DFT results

Crystal & Space group & Functional & Result \\
\hline
rhombohedral In$_2$PSb & #160 & revPBE+D3(BJ) & unit-cell volume (hexagonal axes) 359.0 Å³; number of formula units Z 3 \\
tetragonal MoTa$_4$ & #139 & DFT (r2SCAN) & unit-cell volume 174.7 Å³; number of atoms in the cell 10 \\
trigonal Ge$_2$Bi$_2$S$_5$ & #164 & rev-vdW-DF2 & unit-cell volume 210.2 Å³; number of atoms in the cell 9 \\
orthorhombic Hg$_3$CdS$_3$Se & #38 & DFT (PBEsol) & unit-cell volume 418.9 Å³; number of formula units Z 2 \\
wurtzite MgSe & - & WC & unit-cell volume 107.0 Å³; number of formula units Z 2 \\
Cu2AgSn2 & P-3m1 & r2SCAN+D3(BJ) & unit-cell volume (Z = 1) 91.47 Å³ \\
hexagonal TiWC$_2$ & #187 & SevenNet-0 (machine-learned potential) & unit-cell volume (Z = 1) 42.51 Å³; volume per atom 10.63 Å³ \\
Ti3S3Se2Te & P3m1 & r2SCAN+D3(BJ) & unit-cell volume 191.2 Å³; number of formula units Z 1 \\
Pb2LaNbO6 & P4/mmm & MACE-MPA-0 (machine-learned potential) & unit-cell volume (Z = 1) 163.7 Å³ \\
Fe3Co4Zn & P4/mmm & DFT (r2SCAN) & unit-cell volume 90.72 Å³; number of atoms in the cell 8 \\
tetragonal CdIn$_2$ & #139 & DFT (PBEsol) & unit-cell volume (Z = 2) 147.9 Å³ \\
Ni6SnSb & P-6m2 & PET-OMat-S (machine-learned potential) & unit-cell volume 103.1 Å³; number of atoms in the cell 8; volume per atom 12.89 Å³ \\